Within r²SCAN+rVV10, tetragonal Pd4 Pt5 [#139] is found to have a volume of the unit cell of 268.6 Å³, a number of atoms in the cell of 18 and a volume per atom of 14.92 Å³.
rutile OsO2 was studied in HSEsol, where its volume of the unit cell equals 62.94 Å³, its number of atoms in the cell equals 6 and its volume per atom equals 10.49 Å³.
monoclinic O4 Ta1 Y1 [#4] was studied in SevenNet-l3i5 (machine-learned potential), where its volume of the unit cell equals 147.2 Å³, its number of formula units Z equals 2 and its volume per atom equals 12.27 Å³.
trigonal Mo1 S4 W1 [#164] was studied in PBE+D3(BJ), where its unit cell volume equals 208.5 Å³, its number of formula units Z equals 2 and its volume per atom equals 17.37 Å³.
Within r²SCAN+U, orthorhombic Cr1 O6 Pt2 Ti1 [#65] is found to have a unit cell volume of 225.2 Å³ and a number of atoms in the cell of 20.
Within DFT (PBE), tetragonal Nb1 O8 Ti2 Y1 [#82] is found to have a cell volume V of 269.9 Å³, a number of formula units Z of 2 and a volume per atom of 11.24 Å³.
Within SevenNet-l3i5 (machine-learned potential), LaAlSe3 [Pm-3m] is found to have a unit cell volume (Z = 1) of 119.9 Å³.
monoclinic I2 Pb1 [#12] was studied in DFT (PBE), where its cell volume V equals 1301 Å³, its number of formula units Z equals 8 and its volume per atom equals 54.21 Å³.
monoclinic Ni2 Rh1 Y1 [#12] was studied in hybrid DFT (HSE06) (remark: doubtful: it relaxed to a cell whose proportions differ from the given one's by over 8%), where its volume of the unit cell (8 atoms) equals 123.9 Å³.
Within DFT (PBE), orthorhombic As1 Co1 Nd1 [#62] is found to have a conventional cell volume (Z = 4) of 226.2 Å³.
Within DFT (r2SCAN), hexagonal C1 Cs2 F2 O3 Pb2 Po1 [#187] is found to have a unit cell volume (Z = 1) of 262.6 Å³.
Within B3LYP, Na2Ti2As2O [I4/mmm] is found to have a unit cell volume of 258.3 Å³ and a number of formula units Z of 2.
rhombohedral Al2 Hf1 O6 Sr1 [#155] was studied in DFT (PBE), where its volume of the conventional unit cell (hexagonal axes) equals 314.3 Å³, its number of atoms in the cell equals 30 and its volume per atom equals 10.48 Å³.
Within hybrid DFT (HSE06), rhombohedral Al8 C7 Zr1 [#166] is found to have a conventional cell volume (hexagonal axes) of 556.8 Å³ and a number of atoms in the cell of 48.
Within PET-OMat-S (machine-learned potential), monoclinic Ba2 Na2 Se1 Te2 [#12] is found to have a unit-cell volume of 543.7 Å³ and a number of atoms in the cell of 14.
Within PET-OMAD-S (machine-learned potential), tetragonal As2 Cd1 K2 Mg1 [#115] is found to have a conventional cell volume of 158.7 Å³ and a number of formula units Z of 1.